Calculated properties

We ran r²SCAN on GaO4P [C2] and found that its density is 2.69 g/cm³, its energy above competing phases is 28 meV/atom and its cohesive energy is 5.22 eV/atom. Experimentally, GaO4P (trigonal, P3121) has a density of 3.567 g/cm³.
When GaRbTe2 [I4/mcm] is calculated with PBE, the density is 4.73 g/cm³, the energy above competing phases is -42 meV/atom and the cohesive energy is 2.75 eV/atom.
When O4RhTa [I4_1md] is calculated with r²SCAN, the density is 8.58 g/cm³ and the cohesive energy is 6.31 eV/atom.
We ran r²SCAN on Ga2Rh3Y [P6/mmm] and found that its density is 8.83 g/cm³, its cohesive energy is 5.19 eV/atom and its states at Fermi level is 0.51 per eV per atom.
We ran PBEsol on AgAl3 [Pm-3m] and found that its density is 4.773 g/cm³, its mean distance to the nearest neighbour is 2.853 Å, its lattice constant a is 4.035 Å and its mean distance from the Ag site to its 12 nearest neighbours is 2.853 Å.
When ilmenite-type ZnGeO3 [R-3] is calculated with r²SCAN, the density is 6.26 g/cm³, the energy above competing phases is 16 meV/atom and the cohesive energy is 4.53 eV/atom.
When LaBiMn2O6 [R3] is calculated with r²SCAN, the density is 7.62 g/cm³, the energy above competing phases is 27 meV/atom and the cohesive energy is 5.31 eV/atom.
We ran r2SCAN+rVV10 on AuPb2Rb3Sn2 [Pmmn] and found that its density is 5.88 g/cm³ and its cohesive energy is 2.78 eV/atom.
We ran r²SCAN on Li11O4(PO4) [P2] and found that its density is 2.21 g/cm³ and its cohesive energy is 4.25 eV/atom.
We ran r²SCAN on Ag6Ti11 [I4/mmm] and found that its density is 6.69 g/cm³, its energy above competing phases is 22 meV/atom, its cohesive energy is 4.07 eV/atom and its states at Fermi level is 0.68 per eV per atom.
When Ba2CuO3 [Immm] is calculated with r²SCAN, the density is 6.15 g/cm³, the energy above competing phases is 43 meV/atom and the cohesive energy is 4.89 eV/atom.
When O4RhV [Cmmm] is calculated with r²SCAN, the density is 6.01 g/cm³, the cohesive energy is 5.38 eV/atom and the states at Fermi level is 0.39 per eV per atom.